Simulation summary

formula & symmetry & functional & remark & result \\
\hline
PdK2O2 & Immm, #71 & PBEsol & - & cell volume (10 atoms) 168.9 Å³; volume per atom 16.89 Å³ \\
C26H20N2O4S4 & C2/c & SCAN+rVV10 & doubtful: the cell isn't fully relaxed & unit cell volume (Z = 4) 2337 Å³; volume per atom 10.43 Å³ \\
rutile WO2 & P42/mnm, #136 & PBE & - & unit-cell volume 67.43 Å³; number of atoms in the cell 6 \\
Cu4Hf3Ge2 & P-62m, #189 & r2SCAN & - & volume of the conventional unit cell (Z = 1) 138.0 Å³ \\
ZnErCsTe3 & Cmcm, #63 & optB88-vdW & - & volume of the conventional unit cell 855.1 Å³; number of atoms in the cell 24 \\
Cd7S3Te4 & R3m, #160 & r2SCAN & - & cell volume V (hexagonal axes, Z = 3) 1295 Å³ \\
AlInAs2 & Pna21, #33 & r²SCAN+rVV10 & - & unit cell volume (16 atoms) 403.0 Å³; volume per atom 25.19 Å³ \\
Pb4SSeTe2 & P3m1, #156 & HSE03 & - & unit cell volume 312.5 Å³; number of formula units Z 1 \\
Mg3Se2S & Cmc21 & r2SCAN & - & cell volume 598.1 Å³; number of formula units Z 4 \\
Ce2NiZrO6 & Fm-3m & SevenNet-0 (machine-learned potential) & - & conventional cell volume 531.0 Å³; number of formula units Z 4 \\
pentlandite-type Co9Se8 & - & r²SCAN+rVV10 & - & cell volume V (Z = 4) 1100 Å³ \\
BaSr3Sc2Nb2O12 & P4mm & PBE & - & unit-cell volume 275.7 Å³; number of formula units Z 1; volume per atom 13.79 Å³ \\
K2O2 & Cmce, #64 & PBEsol & - & cell volume V (Z = 4) 295.8 Å³; volume per atom 18.49 Å³ \\
TiZrPbSrO6 & F-43m, #216 & PET-OMat-S+D3(BJ) (machine-learned potential) & - & volume of the unit cell (40 atoms) 527.9 Å³ \\
Ni2Co4TaTi & Pmm2, #25 & EAM (force field) & - & conventional cell volume (8 atoms) 98.62 Å³ \\
Mg3ZnS4 & Pmn21 & r²SCAN+rVV10 & - & unit cell volume (16 atoms) 347.5 Å³ \\
In2Ba3P4 & C2/c, #15 & PBEsol & - & conventional cell volume (36 atoms) 1052 Å³; volume per atom 29.21 Å³ \\
pyrite-type SiO2 & Pa-3 & r2SCAN & - & volume of the unit cell 87.80 Å³; number of formula units Z 4; volume per atom 7.317 Å³ \\
GaLaO3 & Pm-3m, #221 & vdW-DF-cx & - & cell volume 58.94 Å³; number of formula units Z 1 \\
Nb3S4 & P63/m & r2SCAN & - & volume of the conventional unit cell (14 atoms) 272.9 Å³ \\
IrTi8Al15O40 & P1, #1 & HSE06 & - & unit-cell volume (Z = 1) 653.4 Å³ \\
CdRbI3 & P63mc, #186 & PBEsol & - & unit-cell volume 406.0 Å³; number of formula units Z 2 \\
SiC53 & F-43m & HSE06 & - & unit cell volume 1240 Å³; number of formula units Z 4 \\
Hf5Ti3C4 & P3m1, #156 & PBE & - & cell volume V 179.8 Å³; number of formula units Z 1 \\
Fe2O3 & Ia-3, #206 & OFR2 & - & volume of the conventional unit cell 799.6 Å³; number of atoms in the cell 80 \\
Pt10In2CS & Pmmm & SevenNet-l3i5 (machine-learned potential) & - & unit cell volume (14 atoms) 221.2 Å³ \\
InSc6YN8 & Cmmm, #65 & PBEsol & - & unit cell volume (32 atoms) 375.7 Å³; volume per atom 11.74 Å³ \\
GaCu2Pd & P4/mmm, #123 & MACE-MPA-0 (machine-learned potential) & - & conventional cell volume 53.99 Å³; number of atoms in the cell 4 \\
full-Heusler Pd2YSb & - & r2SCAN & - & cell volume 310.7 Å³; number of formula units Z 4 \\
BeMg3N2O & P4/mmm, #123 & MACE-MPA-0 (machine-learned potential) & - & unit cell volume (7 atoms) 72.42 Å³ \\
InYS2 & R3m, #160 & PBEsol & - & unit cell volume (hexagonal axes) 295.2 Å³; number of atoms in the cell 12 \\
FeMn3P4 & Pm, #6 & SevenNet-l3i5 (machine-learned potential) & - & cell volume (8 atoms) 94.46 Å³; volume per atom 11.81 Å³ \\